Crystal	Symmetry	Functional	Result
Pt12AgGa3	P4/mmm	r2SCAN	states at Fermi level with spin-orbit coupling 0.85 per eV per atom
HfFeAl	Amm2	r2SCAN	states at Fermi level with spin-orbit coupling 0.57 per eV per atom; cohesive energy with spin-orbit coupling 5.13 eV/atom
Au6PdCr2	C2/m, #12	r2SCAN	states at Fermi level with spin-orbit coupling 0.32 per eV per atom
Rh5Fe2W	I4/mmm, #139	r2SCAN	states at Fermi level with spin-orbit coupling 0.56 per eV per atom; cohesive energy with spin-orbit coupling 5.57 eV/atom
K2SnAsO	P21/m	r2SCAN+rVV10	states at Fermi level with spin-orbit coupling 0.08 per eV per atom
WIr5	Cmmm	r2SCAN	states at Fermi level with spin-orbit coupling 0.60 per eV per atom; cohesive energy with spin-orbit coupling 6.82 eV/atom
IrFe3Hf2	R-3m, #166	r2SCAN	states at Fermi level with spin-orbit coupling 0.57 per eV per atom; cohesive energy with spin-orbit coupling 5.86 eV/atom
Al8Cu4Np	I4/mmm, #139	r2SCAN	states at Fermi level with spin-orbit coupling 0.23 per eV per atom